Calculated properties

formula & space group & system & functional & remark & E$_{form}$ [eV atom⁻¹] & observed \\
\hline
BiPd$_{6}$Ca & P-6m2, #187 & - & DFT-r2SCAN & - & -0.38 & - \\
HfBaTe$_{3}$ & R-3c, #167 & - & WC & doubtful: it includes the strain energy of another functional's geometry & -1.10 & - \\
C16H17IO3 & P-1 & - & r2SCAN+rVV10 & - & -0.13 & - \\
SnAu$_{2}$CaGe & P4/nmm, #129 & - & DFT-r2SCAN & - & -0.48 & - \\
NbNi & P4/mmm & - & WC & - & -0.18 & NbNi (phase not stated): formation enthalpy -45.2 kJ/mol \\
ordered PbGe$_{0.5}$Si$_{0.5}$ & I2$_{1}$2$_{1}$2$_{1}$, #24 & - & PET-OMAD-S (machine-learned potential) & - & 0.29 & - \\
RhSCl & P6$_{3}$mc, #186 & - & vdW-DF-cx & - & -0.66 & - \\
Zn$_{3}$Sb$_{4}$O$_{6}$F$_{6}$ & I-43m, #217 & - & DFT-r2SCAN & - & -1.98 & - \\
tin(IV) pyrophosphate & P2$_{1}$/c, #14 & - & DFT-r2SCAN & - & -2.23 & - \\
Hg$_{2}$CsS$_{2}$Cl & Pmmn, #59 & - & r2SCAN+rVV10 & - & -0.83 & - \\
Mo$_{x}$V$_{1-x}$B (x = 0.5) & Cmcm, #63 & randomly mixed alloy & DFT-r2SCAN & - & -0.72 & - \\
C$_{4}$H$_{2}$O$_{4}$Pb & P2$_{1}$/c, #14 & - & r2SCAN+rVV10 & - & -0.78 & - \\
AlGa$_{2}$In$_{2}$As$_{5}$ & R3m, #160 & - & DFT (LDA) & - & -0.29 & - \\
IrMo & P-6m2, #187 & - & DFT-r2SCAN & - & -0.20 & - \\
triiron silicide & Pm-3n, #223 & - & revTPSS & - & -0.31 & Fe3Si (Fm-3m): formation enthalpy -93.8 kJ/mol (298 K) \\
SrCuAg & I-4m2 & - & DFT-r2SCAN & - & -0.13 & - \\
SrSiB$_{2}$O$_{6}$ & P1, #1 & - & DFT-r2SCAN & - & -2.92 & - \\
AuFe$_{4}$Ta & F-43m, #216 & - & DFT-r2SCAN & doubtful & -0.02 & - \\
CsNiP3O9 & R3 & - & r2SCAN+U & - & -2.34 & - \\
SrPt3Ag2 & P6/mmm & - & AM05 & - & -0.36 & - \\
Hf2NbCN2 & Imm2 & - & DFT-PBEsol & - & -1.43 & - \\
Sr2PdGa & R3m & - & r2SCAN+rVV10 & - & -0.55 & - \\
ErDy$_{2}$Rb$_{3}$S$_{6}$ & C2/m, #12 & - & r2SCAN+rVV10 & - & -2.18 & - \\
Cr$_{4}$MoNb & F-43m, #216 & - & DFT-r2SCAN & - & 0.24 & - \\